DFT results

Q: What does r2SCAN, without spin-orbit coupling, over all directions give for Ba2ZnTeO6 (space group Fm-3m)?
A: The electron effective mass is 0.25 m_e.

Q: What does r2SCAN give for rhombohedral Cl4H3Rb (space group No. 167)?
A: The electron effective mass is 0.47 m_e.

Task: estimate the mBJ result for rhombohedral CsIrO2 (space group No. 166).
Answer: electron effective mass 0.78 m_e

Task: estimate the r2SCAN+rVV10 result for monoclinic C16H12N6O6 (space group No. 14).
Answer: electron effective mass 4.80 m_e